K₂SiB₆P (space group R3̄m, no. 166) | r2SCAN+rVV10 | unit cell volume (hexagonal axes, 60 atoms): 853.8 Å³
CdK₂H₂Br₂ (space group P4/mmm, no. 123) | MACE-MPA-0+D3(BJ) (machine-learned potential) | unit cell volume: 174.0 Å³ | number of formula units Z: 1 | volume per atom: 24.86 Å³
Sr₃SeTe₂ (space group P6̄m2, no. 187) | DFT (r2SCAN) | unit cell volume: 214.0 Å³ | number of atoms in the cell: 6
RuGdO₄ (space group P2₁/c, no. 14) | SevenNet-l3i5 (machine-learned potential) (remark: not the ground state) | unit cell volume (24 atoms): 302.6 Å³
Au₂CuKS₂ (space group P2/c, no. 13) | DFT (r2SCAN) | unit cell volume: 305.0 Å³ | number of formula units Z: 2
Mg4SSe3 (space group Pm) | DFT-PBEsol | unit cell volume: 201.5 Å³ | number of atoms in the cell: 8
BiSn₆Au₃Sb₂ (space group C2/m, no. 12) | DFT (r2SCAN) | unit cell volume: 627.0 Å³ | number of atoms in the cell: 24 | volume per atom: 26.12 Å³
Re₂Y (space group P6₃/mmc, no. 194) | DFT (r2SCAN) | unit cell volume (12 atoms): 222.8 Å³